{"compound": "Ba3CaSi2", "space_group": "No. 72", "method": "DFT-r2SCAN", "remark": "may be too low, without LO-TO splitting", "highest phonon frequency [cm-1]": 246}
{"compound": "Ca5P8", "space_group": "No. 12", "method": "DFT-r2SCAN", "highest phonon frequency [cm-1]": 497, "highest longitudinal phonon frequency at gamma [cm-1]": 497, "mean phonon frequency [cm-1]": 236, "Debye temperature of the mean phonon frequency [K]": 452, "widest phonon gap [cm-1]": 49, "zero point energy [meV/atom]": 43.8}
{"compound": "Cs2MnF4 (cesium tetrafluoromanganate(II))", "space_group": "No. 139", "method": "r2SCAN+U", "highest phonon frequency [cm-1]": 427, "highest longitudinal phonon frequency at gamma [cm-1]": 406, "mean phonon frequency [cm-1]": 170, "Debye temperature of the mean phonon frequency [K]": 326, "widest phonon gap [cm-1]": 14, "zero point energy [meV/atom]": 31.6}
{"compound": "PdS2O7", "space_group": "P21/c", "method": "DFT-r2SCAN", "highest phonon frequency [cm-1]": 1321, "highest longitudinal phonon frequency at gamma [cm-1]": 1321, "mean phonon frequency [cm-1]": 506, "Debye temperature of the mean phonon frequency [K]": 971, "widest phonon gap [cm-1]": 218, "zero point energy [meV/atom]": 94.2}
{"compound": "La2MoSiO8", "space_group": "No. 14", "method": "DFT-r2SCAN", "highest phonon frequency [cm-1]": 985, "highest longitudinal phonon frequency at gamma [cm-1]": 985, "mean phonon frequency [cm-1]": 387, "Debye temperature of the mean phonon frequency [K]": 743, "widest phonon gap [cm-1]": 213, "zero point energy [meV/atom]": 72.0}
{"compound": "BaGd2ZnO5", "space_group": "No. 62", "method": "DFT-r2SCAN", "highest phonon frequency [cm-1]": 599, "mean phonon frequency [cm-1]": 263, "Debye temperature of the mean phonon frequency [K]": 505, "widest phonon gap [cm-1]": 0, "zero point energy [meV/atom]": 49.0, "isochoric specific heat at 298 K [J/(g K)]": 0.321}
{"compound": "Cs2Gd6N2Te7", "space_group": "No. 12", "method": "r2SCAN+rVV10", "highest phonon frequency [cm-1]": 560, "highest longitudinal phonon frequency at gamma [cm-1]": 555, "mean phonon frequency [cm-1]": 135, "Debye temperature of the mean phonon frequency [K]": 259, "widest phonon gap [cm-1]": 99, "zero point energy [meV/atom]": 25.1}
{"compound": "AgBiSCl2", "space_group": "No. 63", "method": "DFT-r2SCAN", "highest phonon frequency [cm-1]": 310, "mean phonon frequency [cm-1]": 135, "Debye temperature of the mean phonon frequency [K]": 259, "widest phonon gap [cm-1]": 0, "zero point energy [meV/atom]": 25.1, "isochoric specific heat at 298 K [J/(g K)]": 0.283}
{"compound": "alpha-manganese arsenide", "method": "DFT-r2SCAN", "highest phonon frequency [cm-1]": 269, "mean phonon frequency [cm-1]": 162, "Debye temperature of the mean phonon frequency [K]": 311, "widest phonon gap [cm-1]": 0, "zero point energy [meV/atom]": 30.2, "isochoric specific heat at 298 K [J/(g K)]": 0.363}